DFT results

Mn2RuPt9 (P4/mmm, No. 123) was studied in r²SCAN, where its magnetisation equals 0.88 T and its spin polarisation at Fermi level equals 5 %.
Within HSE06, BaAl2Se2Te2 (Cccm, No. 66) is found to have a lattice constant a of 6.509 Å, a lattice constant b of 11.82 Å, a lattice constant c of 11.97 Å, a density of 4.361 g/cm³, a mean distance to the nearest neighbour of 2.621 Å and a mean distance from Ba to its 8 nearest neighbours of 3.544 Å.
Within PET-OMAD-S (machine-learned potential), Sn2CGe (R3m) is found to have a lowest optical phonon at the zone centre (negative if imaginary) of 31.67 cm⁻¹.
Within r²SCAN, CoNi3 (Pmm2) is found to have an interband ε2 (3 eV) of 12 and an interband ε2 (5 eV) of 3.9.
Within r²SCAN, Ta7B4C4 (Immm) is found to have a mean interband ε2 from 800 to 2500 nm of 29.
Within r²SCAN+U, ScIn2CrO6 (R3, No. 146) is found to have a mean phonon frequency (Sc) of 285 cm-1, a mean phonon frequency (In) of 170 cm-1, a mean phonon frequency (Cr) of 313 cm-1 and a mean phonon frequency (O) of 439 cm-1.
tetragonal CHN (I4mm, No. 107) (at 3 GPa) was studied in LDA, where its lowest optical phonon at the zone centre (negative if imaginary) equals 318.8 cm⁻¹.
Within r²SCAN, amorphous Zn55Si26Sn19 oxide (remark: a learned potential made the glass) is found to have a static dielectric constant of 10.501.
Within r²SCAN, Pd2Au8In (C2/m, No. 12) is found to have a nearest neighbours (Pd–Au) of 2.82 Å, a nearest neighbours (Au–Au) of 2.86 Å and a nearest neighbours (Au–In) of 2.90 Å.
BaCoN (Pnma, No. 62) (double counting: following, bands: pbesol, kelvin: 600) was studied in PBEsol+DMFT at 600 K, paramagnetic, where its paramagnet's gap by DMFT equals 0.0 eV, its paramagnet's largest lasting local moment along one axis by DMFT equals 1.52 μB and its largest instantaneous local moment along one axis by DMFT equals 1.88 μB.
Within r²SCAN, CsNa2Be6(BO3)5 (C2, No. 5) (at 300 K) is found to have a cubic forces at classical thermal displacements percent of harmonic of 13.
Within r²SCAN, ScZnAl2 (Ama2) is found to have a states at the Fermi level per eV per atom of its element (Sc 3d) of 0.65, a states at the Fermi level per eV per atom of its element (Zn 3d) of 0.015 and a states at the Fermi level per eV per atom of its element (Al 3p) of 0.22.
Within HSE06, SnGe5C2 (R3m, No. 160) (+1.5% biaxial strain in the (0001) plane, other dimensions held) is found to have a calculated band gap of 0.00 eV.
Ru2CrSi (P4/mmm, No. 123) was studied in r²SCAN, where its calculated band gap equals 0.00 eV.
Within r²SCAN, Sc4AgIn3 (P4/mmm, No. 123) is found to have a mean Bader basin volume (Sc) of 13.3 Å³, a mean Bader basin volume (Ag) of 26.8 Å³ and a mean Bader basin volume (In) of 31.3 Å³.
Ca7ZrN6 (Ibam) was studied in r²SCAN, where its energy above hull equals 58 meV/atom, its cohesive energy equals 4.63 eV/atom and its density equals 3.13 g/cm³.
TiAgF6 (Fm-3m, No. 225) (on the lattice of HfAgF6) was studied in PBEsol, where its calculated band gap equals 0.00 eV.
Y2OS2 (Cmc2_1, No. 36) was studied in rVV10, where its mean electron mass equals 0.62 electron masses.
Ge3STe2 (Cm, No. 8) was studied in r²SCAN, where its mean electron mass equals 0.21 electron masses.
NdNiAl4 (Cmcm, No. 63) was studied in r²SCAN, where its elastic constant (C44) equals 55.8 GPa, its elastic constant (C55) equals 85.2 GPa and its elastic constant (C66) equals 71.5 GPa.
Within r²SCAN, a-Ge14As18Se68 (remark: a learned potential made the glass) is found to have a static dielectric constant of 8.595.
Sr2Cu3O4Cl2 (I4/mmm, No. 139) was studied in r²SCAN, where its mean electron mass equals 1.10 electron masses.
Ca3Pb(CO3)4 (R32, No. 155) was studied in r²SCAN, where its mean Bader basin volume (Ca) equals 12.1 Å³, its mean Bader basin volume (Pb) equals 22.1 Å³, its mean Bader basin volume (C) equals 3.3 Å³ and its mean Bader basin volume (O) equals 15.9 Å³.
Within r²SCAN+rVV10 shifted to the HSE06 gap, C2HN3PbS (Pbca) is found to have an onset of direct absorption at 1 per μm of 3.16 eV, a calculated onset above band gap of 0.07 eV, an onset of direct absorption at 10 per μm of 3.95 eV, a direct absorption at 589 nm of 0.00 per μm and an efficiency of an ideal solar cell 0.5 μm thick by direct absorption of 3.1 %.